Simulation summary

Q: What does DFT (r2SCAN) give for triclinic Zr15N16 [P-1, #2]?
A: The avg. Bader charge (Zr) is 2.05 e and the avg. Bader charge (N) is -1.92 e.

Task: estimate the DFT (r2SCAN) result for monoclinic Pd8Ti2Mg [C2/m, #12].
Answer: avg. Bader charge (Mg) 1.61 e, avg. Bader charge (Ti) 1.56 e and avg. Bader charge (Pd) -0.59 e

Q: What does r²SCAN+rVV10 give for orthorhombic ZnCuRbSe2 [Cmme, #67]?
A: The avg. Bader charge (Rb) is 0.82 e, the avg. Bader charge (Cu) is 0.27 e, the avg. Bader charge (Zn) is 0.79 e and the avg. Bader charge (Se) is -0.94 e.

Q: What does r²SCAN+rVV10 give for C12H22CdN4O14 [P-1]?
A: The avg. Bader charge (N) is -1.32 e, the avg. Bader charge (H) is 0.47 e, the avg. Bader charge (Cd) is 1.38 e, the avg. Bader charge (C) is 0.91 e and the avg. Bader charge (O) is -1.25 e.

Q: What does r²SCAN+rVV10 give for triclinic C7H6BrN3O [P-1, #2]?
A: The avg. Bader charge (C) is 0.62 e, the avg. Bader charge (H) is 0.16 e, the avg. Bader charge (O) is -1.27 e, the avg. Bader charge (N) is -1.32 e and the avg. Bader charge (Br) is -0.07 e.

Q: What does DFT (r2SCAN) give for tetragonal Zn4Pd5Fe [P4/mmm, #123]?
A: The avg. Bader charge (Fe) is 0.70 e, the avg. Bader charge (Pd) is -0.51 e and the avg. Bader charge (Zn) is 0.46 e.

Q: What does DFT (r2SCAN) give for Y2Au3Al4Ge [P-4m2]?
A: The avg. Bader charge (Y) is 1.74 e, the avg. Bader charge (Au) is -2.94 e, the avg. Bader charge (Al) is 1.67 e and the avg. Bader charge (Ge) is -1.34 e.

Q: What does DFT (r2SCAN) give for monoclinic AuPt8Fe2 [C2/m, #12]?
A: The avg. Bader charge (Fe) is 1.00 e, the avg. Bader charge (Pt) is -0.25 e and the avg. Bader charge (Au) is -0.01 e.

Task: estimate the r²SCAN+rVV10 result for orthorhombic K6H4S [Cmcm, #63].
Answer: avg. Bader charge (K) 0.78 e, avg. Bader charge (H) -0.78 e and avg. Bader charge (S) -1.53 e

Task: estimate the DFT (r2SCAN) result for orthorhombic AlLa4Ge3 [Pmm2, #25].
Answer: avg. Bader charge (La) 1.22 e, avg. Bader charge (Al) -0.35 e and avg. Bader charge (Ge) -1.51 e

Task: estimate the DFT (r2SCAN) result for trigonal Cu2Co2Ca3P4 [P-3m1, #164].
Answer: avg. Bader charge (Ca) 1.42 e, avg. Bader charge (Co) 0.21 e, avg. Bader charge (Cu) -0.13 e and avg. Bader charge (P) -1.10 e

Q: What does r²SCAN+U give for K2NiF4 [I4/mmm]?
A: The avg. Bader charge (K) is 0.89 e, the avg. Bader charge (Ni) is 1.48 e and the avg. Bader charge (F) is -0.81 e.

Q: What does DFT (r2SCAN) give for MgAu6Zn5 [Cmmm]?
A: The avg. Bader charge (Mg) is 1.64 e, the avg. Bader charge (Au) is -0.77 e and the avg. Bader charge (Zn) is 0.60 e.

Task: estimate the r²SCAN+rVV10 result for monoclinic CuKSe3 [C2/c, #15].
Answer: avg. Bader charge (K) 0.82 e, avg. Bader charge (Cu) 0.44 e and avg. Bader charge (Se) -0.42 e

Q: What does DFT (r2SCAN) give for orthorhombic Ir2GeAs [Pmc2_1, #26]?
A: The avg. Bader charge (Ir) is -0.44 e, the avg. Bader charge (Ge) is 0.63 e and the avg. Bader charge (As) is 0.25 e.

Task: estimate the DFT (r2SCAN) result for tetragonal Ga2Ir4FeMn [P4/mmm, #123].
Answer: avg. Bader charge (Mn) 0.97 e, avg. Bader charge (Fe) 0.90 e, avg. Bader charge (Ir) -0.87 e and avg. Bader charge (Ga) 0.82 e

Task: estimate the r²SCAN+U result for monoclinic PuCdBa2O6 [P2_1/c, #14].
Answer: avg. Bader charge (Ba) 1.60 e, avg. Bader charge (Cd) 1.34 e, avg. Bader charge (Pu) 2.61 e and avg. Bader charge (O) -1.19 e

Task: estimate the r²SCAN+rVV10 result for Ba2Ga3Bi2 [C2/m].
Answer: avg. Bader charge (Ba) 1.24 e, avg. Bader charge (Ga) -0.25 e and avg. Bader charge (Bi) -0.87 e

Task: estimate the r²SCAN+U result for triclinic Fe5VP6O24 [P1, #1].
Answer: avg. Bader charge (Fe) 1.96 e, avg. Bader charge (V) 2.32 e, avg. Bader charge (P) 3.90 e and avg. Bader charge (O) -1.48 e

Q: What does DFT (r2SCAN) give for Hg2B12H12 [P21/c]?
A: The avg. Bader charge (Hg) is 0.54 e, the avg. Bader charge (B) is 0.51 e and the avg. Bader charge (H) is -0.60 e.

Task: estimate the r²SCAN+rVV10 result for K2NpSnS4 [P2/m].
Answer: avg. Bader charge (K) 0.81 e, avg. Bader charge (Np) 2.01 e, avg. Bader charge (Sn) 1.10 e and avg. Bader charge (S) -1.18 e

Q: What does DFT (r2SCAN) give for monoclinic SnAlAu3 [C2/m, #12]?
A: The avg. Bader charge (Au) is -0.93 e, the avg. Bader charge (Al) is 1.99 e and the avg. Bader charge (Sn) is 0.79 e.

Q: What does DFT (r2SCAN) give for orthorhombic Ti6NiN4 [Cmcm, #63]?
A: The avg. Bader charge (Ni) is -1.91 e, the avg. Bader charge (Ti) is 1.55 e and the avg. Bader charge (N) is -1.86 e.

Task: estimate the r²SCAN+rVV10 result for orthorhombic ZnRb3Br5 [Pnma, #62].
Answer: avg. Bader charge (Rb) 0.85 e, avg. Bader charge (Zn) 1.00 e and avg. Bader charge (Br) -0.71 e